Calculated properties

Compound & Space group & Functional & Remark & Net moment [μB/formula unit] \\
\hline
half-Heusler MgAgAs & - & PBE & - & 0.00 \\
Be19 Cr1 O20 & P42/mmc & r2SCAN+U & - & 0.00 \\
Cu1 Ir3 Ni2 & P3m1 & RPBE & another spin order may be lower & 1.82 \\
FeIr3Ga2 & P4/mmm & r²SCAN & - & 4.37 \\